Pd2SbTe (P-6m2) by the RPA on formation and cohesion (on PBEsol's orbitals) → RPA formation energy -0.41 eV per atom, E$_{coh}$ (RPA) 3.39 eV per atom
orthorhombic Ta$_2$S$_5$ (Pbam, no. 55) by DFT-PBEsol (remark: doubtful) → ε$_s$ 30.7
tetragonal Ge$_5$C (I$\bar{4}$m2, no. 119) by DFT-PBEsol → elastic modulus C$_{33}$ 148.6 GPa, elastic modulus C$_{44}$ 67.65 GPa, Poisson's ratio (Voigt–Reuss–Hill average) 0.243, calculated Vickers hardness (empirical relation) 8.166 GPa, longitudinal wave speed c$_L$ in a polycrystal 5.365 km s⁻¹, shear sound speed (polycrystalline) 3.127 km s⁻¹
orthorhombic KHCO$_2$ (Imm2, no. 44) by DFT (r2SCAN) → crystal density 1.81 g/cc, formation energy ΔE$_{cp}$ relative to the most competing phases 113 meV/atom, cohesive energy per atom 4.66 eV per atom